Simulation summary

BaGa(BO₃)F₂ (P6₃/m) by r²SCAN -> energy above the convex hull 0.0 meV atom⁻¹, crystal binding energy relative to isolated atoms 5.72 eV atom⁻¹, theoretical density 5.08 g/cc
AgCuIn2Te4 (I-42m), -1% biaxial strain in the (001) plane by PET-OMat-S (machine-learned potential) -> lowest q = 0 optical phonon frequency ν_opt (minus sign if imaginary) 36.06 cm⁻¹
Y₄GaTe₂S (P2/m) by r2SCAN+rVV10 -> Y 4d partial density of states at the Fermi level per eV per Y atom 0.60, Ga 4s partial density of states at the Fermi level per eV per Ga atom 0.004, Ga 4p partial density of states at the Fermi level per eV per Ga atom 0.37, Te 5s partial density of states at the Fermi level per eV per Te atom 0.003, Te 5p partial density of states at the Fermi level per eV per Te atom 0.091, S 3p partial density of states at the Fermi level per eV per S atom 0.039
tetragonal MoSi₂(001)/rhombohedral NaHF₂(011̄2) by r2SCAN+rVV10 (remark: this method failed a lab check: work of separation) -> work per unit area to separate the interface into two free surfaces 0.329 J/m2
yttrium molybdate (Y₂Mo₃O₁₂) (P4̄2₁m), yttrium-site magnesium (Mg_Y) by r2SCAN with HSE06 band edges -> PL FWHM (300 K, electron capture, initial charge 0) 0.74 eV
TmCuO₂ (R3̄m) by r²SCAN -> cell volume per atom 15 Å³/atom
Ti₂Cu₃ (P4/nmm) by MS-PBEl -> electronic DOS in a window of about ±0.2 eV centered on the Fermi energy 0.338 states/eV per atom, spin polarisation in the vicinity of the Fermi level -2.86 %, max. atomic spin moment ms 0.315 Bohr magnetons
Tl₄AgSn₃Br₁₂ (Im3̄m) by r2SCAN+rVV10 -> D(EF) with spin-orbit interaction 0.18 per eV per atom
lithium tetraiodogallate (LiGaI₄) (P2₁/c) by r2SCAN+rVV10 shifted to the HSE06 gap -> n (E ∥ b, λ = 589 nm) 2.12, refractive index n for 589 nm light polarised at 38° to the c axis 2.15, n(589 nm) at 40° from the a axis 2.18
BaMg₂Ga₂ (I4/mmm) by r²SCAN -> reflectance dip wavelength 400 nm, reflectivity at the dip wavelength 42 %
NaBiHf₂O₆ (R3), +3% uniaxial strain along [11-20] by GGA-PBEsol -> cell volume per atom 13 Å³/atom
C₆H₁₆N₂O₇P₂Zn (P1̄) by r2SCAN+rVV10 -> cell volume per atom 8 Å³/atom